Computed values

Formula & Theory & Remark & Result \\
\hline
LaAl0.5Ga0.5O3/SrZr0.25Ti0.75O3 on LaAl0.5Ga0.5O3(001) & a dielectric-dependent hybrid with spin–orbit coupling & this method failed a lab check: barrier for electrons & electron barrier from the first layer into the second -2.353 eV \\
interface of Al$_x$Ga$_{1-x}$P (x = 0.5625) with AlAs$_{1-x}$P$_x$ (x = 0.5), pseudomorphic on In$_{0.0625}$Al$_{0.9375}$P(001) & HSE06 with spin–orbit coupling & - & electron barrier from the first layer into the second -0.138 eV; hole barrier from the first layer into the second -0.076 eV; computed first layer's gap 2.160 eV; computed second layer's gap 1.946 eV \\
interface of In$_x$Ga$_{1-x}$Sb (x = 0.1875) with In$_x$Al$_{1-x}$Sb (x = 0.125), pseudomorphic on InAs$_{0.875}$Sb$_{0.125}$(001) & HSE06 with spin–orbit coupling & - & electron barrier from the first layer into the second 0.606 eV; hole barrier from the first layer into the second 0.392 eV; computed first layer's gap 0.404 eV; computed second layer's gap 1.40 eV \\
interface of LaAlO$_3$ with YAlO$_3$, pseudomorphic on YAlO$_3$(001) & a dielectric-dependent hybrid with spin–orbit coupling & this method failed a lab check: barrier for electrons & electron barrier from the first layer into the second 2.611 eV \\
interface of Zn$_x$Mg$_{1-x}$Se (x = 0.9375) with GaAs$_{1-x}$Sb$_x$ (x = 0.0625), pseudomorphic on GaAs$_{0.9375}$Sb$_{0.0625}$(110) & HSE06 with spin–orbit coupling & this method failed a lab check: barrier for electrons & electron barrier from the first layer into the second -0.116 eV \\
interface of In$_x$Ga$_{1-x}$As (x = 0.9375) with In$_{0.5}$Al$_{0.25}$Ga$_{0.25}$As, pseudomorphic on In$_{0.625}$Al$_{0.375}$As(001) & HSE06 with spin–orbit coupling & - & electron barrier from the first layer into the second 0.392 eV; hole barrier from the first layer into the second 0.198 eV; computed first layer's gap 0.341 eV; computed second layer's gap 0.932 eV \\
interface of In$_x$Al$_{1-x}$As (x = 0.3125) with GaAs$_{1-x}$Sb$_x$ (x = 0.4375), pseudomorphic on AlP$_{0.5}$Sb$_{0.5}$(001) & HSE06 with spin–orbit coupling & - & electron barrier from the first layer into the second -0.319 eV; hole barrier from the first layer into the second -0.752 eV; computed first layer's gap 1.851 eV; computed second layer's gap 0.781 eV \\
interface of In$_x$Ga$_{1-x}$Sb (x = 0.6875) with InSb, pseudomorphic on In$_{0.625}$Al$_{0.375}$Sb(001) & HSE06 with spin–orbit coupling & - & electron barrier from the first layer into the second 0.0802 eV; hole barrier from the first layer into the second -0.0700 eV; computed first layer's gap 0.101 eV; computed second layer's gap 0.111 eV \\